DFT results

| crystal | symmetry | system | functional | result |
|---|---|---|---|---|
| Co2P2O7 | C2/m | (110) surface, 10.0 Å film | PBEsol+DMFT | maximum long-time d-shell magnetic moment in the paramagnetic phase 2.943 μB; largest unscreened (instantaneous) d-shell local moment 2.955 μB |
| MoSSe | #51 | neutral S monovacancy (V_S), 24-atom cell | PBEsol+DMFT | maximum long-time d-shell magnetic moment in the paramagnetic phase 0.094 μB; largest unscreened (instantaneous) d-shell local moment 1.775 μB |
| Pd7Ga | Fm-3m | - | PBEsol+DMFT | maximum long-time d-shell magnetic moment in the paramagnetic phase 0.088 μB; largest unscreened (instantaneous) d-shell local moment 0.721 μB; quasiparticle mass renormalization 1.182 |
| Ca₂Co₃Au | #166 | -1% biaxial strain in the (10-10) plane | PBEsol+DMFT | maximum long-time d-shell magnetic moment in the paramagnetic phase 0.908 μB; largest unscreened (instantaneous) d-shell local moment 1.580 μB; quasiparticle mass renormalization 3.154 |
| BaMoAsO₆ | #163 | - | PBEsol+DMFT | maximum long-time d-shell magnetic moment in the paramagnetic phase 0.775 μB; largest unscreened (instantaneous) d-shell local moment 1.634 μB |
| RhAl₆Ge₂ | #189 | - | PBEsol+DMFT | maximum long-time d-shell magnetic moment in the paramagnetic phase 0.042 μB; largest unscreened (instantaneous) d-shell local moment 1.099 μB; quasiparticle mass renormalization 1.005 |
| B31 nickel monosilicide | - | +1.5% biaxial strain in the (001) plane | PBEsol+DMFT | maximum long-time d-shell magnetic moment in the paramagnetic phase 0.011 μB; largest unscreened (instantaneous) d-shell local moment 0.975 μB; quasiparticle mass renormalization 1.110 |
| Co₄RuNiAl₂ | #65 | - | PBEsol+DMFT | maximum long-time d-shell magnetic moment in the paramagnetic phase 0.440 μB; largest unscreened (instantaneous) d-shell local moment 1.499 μB; quasiparticle mass renormalization 1.727 |